{"compound": "orthorhombic perovskite SrZrO3", "space_group": "#62", "method": "DFT (LDA)", "unit-cell volume (Z = 4) [Å³]": 266.0, "volume per atom [Å³]": 13.30}
{"compound": "β-HfMo2O8", "space_group": "C2/c", "method": "DFT-HSE06", "unit-cell volume (44 atoms) [Å³]": 572.0}